DFT results

Crystal  Symmetry  Method  Remark  Result
beta-CdP2  P43212  HSEsol  -  conventional cell volume (Z = 8) 545.3 Å³
Y4S5O  No. 18  MACE-MPA-0 (machine-learned potential)  -  volume of the unit cell (20 atoms) 451.1 Å³
Au4Ti  No. 87  r²SCAN+rVV10+SOC  -  unit cell volume (10 atoms) 165.7 Å³
Al3AgCo  No. 156  EAM (force field)  -  volume of the unit cell (Z = 1) 84.64 Å³; volume per atom 16.93 Å³
BiAu6Pd5  No. 71  DFT-r2SCAN  -  unit cell volume 411.4 Å³; number of formula units Z 2
BiAgSr  No. 186  GAM  doubtful: it relaxed to a cell whose proportions differ from the given one's by over 8%  unit cell volume 194.5 Å³; number of formula units Z 2
Ni6NbHf  No. 187  DFT-PBE  -  unit cell volume (Z = 1) 100.8 Å³
SnPbSSe  No. 160  OFR2  -  volume of the conventional unit cell (hexagonal axes, Z = 3) 313.9 Å³
Zn2HgSnTe2Se2  No. 1  DFT-PBEsol  -  unit cell volume 226.2 Å³; number of formula units Z 1
Chevrel phase Mo6CaS8  -  DFT-r2SCAN  -  conventional cell volume (hexagonal axes) 841.5 Å³; number of formula units Z 3
Nb7Mg5La3Ba9O36  No. 25  DFT-r2SCAN  -  unit-cell volume 809.4 Å³; number of formula units Z 1; volume per atom 13.49 Å³
Mo3Ta2  No. 166  optB88-vdW  -  unit cell volume (hexagonal axes) 250.1 Å³; number of atoms in the cell 15
Ni3CuPdSc  No. 160  DFT-PBEsol  -  unit cell volume (hexagonal axes, Z = 3) 226.6 Å³
BaLaTe2  C2/m  DFT-r2SCAN  -  unit cell volume (8 atoms) 306.8 Å³
Bi2Sn3Au3Sb  No. 1  MACE-MPA-0 (machine-learned potential)  -  unit-cell volume (9 atoms) 244.7 Å³
InScLuMg  No. 216  PET-OMAD-S (machine-learned potential)  -  cell volume V (16 atoms) 368.3 Å³; volume per atom 23.02 Å³
Bi2Sn2Te5  No. 8  HISS  -  volume of the conventional unit cell (Z = 2) 633.2 Å³; volume per atom 35.18 Å³
SnGaYMgN4  No. 6  DFT (LDA)  -  unit cell volume (8 atoms) 110.8 Å³
Ni2CaSiP  No. 107  DFT-r2SCAN  -  unit cell volume 145.3 Å³; number of atoms in the cell 10; volume per atom 14.53 Å³
Pt2AgSi4  R-3m  DFT-r2SCAN  -  unit-cell volume (hexagonal axes, Z = 3) 354.3 Å³
PtZn23Cd8Te32  No. 111  r²SCAN+rVV10  -  volume of the conventional unit cell 1895 Å³; number of atoms in the cell 64; volume per atom 29.61 Å³
In2Zn2MgO6  No. 160  DFT-r2SCAN  -  unit cell volume (hexagonal axes, 33 atoms) 418.9 Å³
InGeTe  No. 166  r²SCAN+rVV10  -  volume of the conventional unit cell (hexagonal axes) 559.8 Å³; number of atoms in the cell 18
ScInSi2  P-3m1  N12  -  unit-cell volume (Z = 2) 148.3 Å³